Computed values

Formula & Space group & Theory & Result \\
\hline
Na₆AsBi & P6̄m2 & PBEsol & cell volume (Z = 1) 221.5 Å³ \\
rock-salt NiO & - & PET-OMATPES (a learned potential that was trained on r2SCAN), at its own relaxed structure and not DFT's & unit cell volume 73.36 Å³; number of formula units Z 4 \\
Cs₂FeCdC₆N₆ & Fm3̄m & PBE & cell volume V 1264 Å³; number of formula units Z 4 \\
alpha-cristobalite SiO2 & P43212 & non-SCC DFTB (tight binding) & unit cell volume 162.2 Å³; number of atoms in the cell 12 \\
Y₆Sc₂O & Fm3̄m & r²SCAN & volume of the unit cell (36 atoms) 979.8 Å³; volume per atom 27.22 Å³ \\
Ca2Os2Ge2C & C2/m & r²SCAN & unit cell volume (Z = 2) 254.3 Å³ \\
Ga₂AlBP₄ & I4̄2m & r²SCAN & unit cell volume 285.7 Å³; number of atoms in the cell 16; volume per atom 17.86 Å³ \\
Fe₂ZrF₁₀ & P6̄m2 & r²SCAN & volume of the unit cell 560.8 Å³; number of formula units Z 3 \\